[r2SCAN with HSE06 band edges] double perovskite La2MgO6Pt, Mg-site Li, in the growth that favours it most (remark: further charges may be stable): E_f(q = -1, E_F = E_VBM) = 1.02 eV
[PET-MAD-S 1.6 (machine-learned potential)] Ge4PbSi3 (R3m, #160): lowest zone-center optical phonon frequency (negative if imaginary) = 37.10 cm-1